{"compound": "tetragonal Na2PrMn2As3", "space_group": "I4/mmm, No. 139", "method": "r2SCAN meta-GGA", "unit-cell volume (16 atoms) [Å³]": 362.1, "volume per atom [Å³]": 22.63}